DFT results

r2SCAN+rVV10 run on Mg₃ZnO₄(010) surface (space group Pmn2₁) finished: surface ionization potential = 6.00 eV